Computed values

hybrid DFT (HSE06) gives monoclinic RbCuHfTe3 (#11) a calculated Eg (direct) of 0.67 eV.
hybrid DFT (HSE06) gives monoclinic Bi2NiSnO6 (#14) a calculated energy gap of 3.79 eV.